Computed values

ScAgTe2 (P-421m) was studied in TM, where its conventional cell volume equals 205.6 Å³ and its number of atoms in the cell equals 8.

AgH2N (P-421m) was studied in rVV10, where its unit-cell volume (8 atoms) equals 77.82 Å³ and its volume per atom equals 9.728 Å³.

InGa3Se4 (P3m1) was studied in PET-MAD-S 1.6+D3(BJ) (machine-learned potential), where its volume of the conventional unit cell (16 atoms) equals 407.8 Å³.

C6H12N2O8 (P-1) was studied in rVV10, where its unit cell volume equals 246.3 Å³ and its number of formula units Z equals 1.

Within GGA-PBEsol, In2Ga4As3Sb3 (P3m1) is found to have a volume of the unit cell (12 atoms) of 329.3 Å³.

Within AM05, Al5P4As (R3m) is found to have a cell volume (hexagonal axes) of 637.5 Å³ and a number of formula units Z of 3.

Within DFT-LDA, In5As2Sb3 (Imm2) is found to have a cell volume V of 628.0 Å³, a number of formula units Z of 2 and a volume per atom of 31.40 Å³.

Within r²SCAN, Ti3Re2In (P4/mmm) is found to have a conventional cell volume (Z = 1) of 97.92 Å³ and a volume per atom of 16.32 Å³.

Within r²SCAN, Ba12PdAu6 (R-3) is found to have a conventional cell volume (hexagonal axes, 57 atoms) of 2485 Å³.

Within r²SCAN, Pb7Hf3O20 (P2/c) is found to have a unit cell volume (Z = 2) of 795.0 Å³ and a volume per atom of 13.25 Å³.

Within r²SCAN+rVV10, K2InAlTe4 (I-42m) is found to have a cell volume of 526.2 Å³ and a number of atoms in the cell of 16.

Within PET-OMat-S (machine-learned potential), CuPt-type copper gallium disulfide is found to have a volume of the conventional unit cell (hexagonal axes, 12 atoms) of 231.8 Å³ and a volume per atom of 19.32 Å³.

Within r²SCAN+D4, Al2C (R-3m) is found to have a unit cell volume (hexagonal axes, 9 atoms) of 118.1 Å³ and a volume per atom of 13.12 Å³.

Within GGA-PBE, WC-type tantalum mononitride is found to have a cell volume of 21.84 Å³, a number of formula units Z of 1 and a volume per atom of 10.92 Å³.

Sr2AlO4 (I4/mmm) was studied in HSE, where its unit cell volume (Z = 2) equals 180.0 Å³.

Within r²SCAN+U+rVV10, MnTcO3 (R3c) is found to have a volume of the conventional unit cell (hexagonal axes, 30 atoms) of 328.8 Å³.